Simulation summary

Calculations on C9H14Br4 (P-1) with r²SCAN+rVV10 shifted to the HSE06 gap yield a n at 589 nm along the indicatrix axis 23° from the crystallographic c axis of 1.75, a 589 nm refractive index along an indicatrix axis inclined at 32° to b of 1.77 and a refractive index for 589 nm light polarised at an angle of 33° to the a-axis of 1.80.

Calculations on Cd$_2$AgBaF$_8$ (P$\bar{1}$, No. 2) with r²SCAN shifted to the HSE06 gap yield a refractive index for 589 nm light polarised at an angle of 52° to the a-axis of 1.56, a n at 589 nm along the indicatrix axis 40° from the crystallographic c axis of 1.66 and a 589 nm refractive index along an indicatrix axis inclined at 38° to b of 1.71.

Calculations on TlPuO2(CO3) (P63/mmc) with r²SCAN shifted to the HSE06 gap yield a refractive index at 589 nm (E ⊥ c) of 1.80 and a refractive index n$_c$ at 589 nm of 1.98.

Calculations on YBi3V4O16 (C222) with r²SCAN shifted to the HSE06 gap yield a RI at 589 nm (along a) of 2.48, an index of refraction for b-polarized light (589 nm) of 2.22 and a refractive index n$_c$ at 589 nm of 2.23.

With r²SCAN shifted to the HSE06 gap, we obtain for GaFeNaH$_6$ (P312, No. 149) a refractive index at 589 nm (E ⊥ c) of 2.15 and a refractive index n$_c$ at 589 nm of 1.83.

With r²SCAN shifted to the HSE06 gap with spin–orbit coupling, we obtain for Ca$_3$Sb$_2$Te$_2$S$_4$ (R$\bar{3}$m, No. 166) a refractive index at 589 nm (E ⊥ c) of 4.26 and a refractive index n$_c$ at 589 nm of 3.61.

With r²SCAN+rVV10 shifted to the HSE06 gap, we obtain for C$_8$H$_6$Br$_2$HgN$_4$ (P2$_1$/c, No. 14) an index of refraction for b-polarized light (589 nm) of 1.86, a n at 589 nm along the indicatrix axis 39° from the crystallographic c axis of 1.91 and a refractive index for 589 nm light polarised at an angle of 43° to the a-axis of 2.20.

With r²SCAN+rVV10 shifted to the HSE06 gap, we obtain for Sn$_4$AlSb$_5$ (R3m, No. 160) a refractive index at 589 nm (E ⊥ c) of 4.05 and a refractive index n$_c$ at 589 nm of 3.82.

Calculations on PuI4 (P-1) with r²SCAN+rVV10 shifted to the HSE06 gap yield a refractive index for 589 nm light polarised at an angle of 22° to the a-axis of 1.87, a 589 nm refractive index along an indicatrix axis inclined at 39° to b of 2.01 and a n at 589 nm along the indicatrix axis 50° from the crystallographic c axis of 2.15.

Calculations on SrBaSi (Pnma, No. 62) with r²SCAN shifted to the HSE06 gap yield a RI at 589 nm (along a) of 4.06, an index of refraction for b-polarized light (589 nm) of 3.80 and a refractive index n$_c$ at 589 nm of 3.91.

With r²SCAN+rVV10 shifted to the HSE06 gap, we obtain for C$_{20}$H$_{11}$ClN$_2$O$_3$ (P$\bar{1}$, No. 2) a refractive index for 589 nm light polarised at an angle of 48° to the a-axis of 1.72, a 589 nm refractive index along an indicatrix axis inclined at 40° to b of 1.77 and a refractive index for 589 nm light polarised at an angle of 45° to the a-axis of 2.35.

With r²SCAN+rVV10 shifted to the HSE06 gap, we obtain for TaK$_3$Te$_2$S$_2$ (Fmm2, No. 42) a RI at 589 nm (along a) of 2.26, an index of refraction for b-polarized light (589 nm) of 2.60 and a refractive index n$_c$ at 589 nm of 2.36.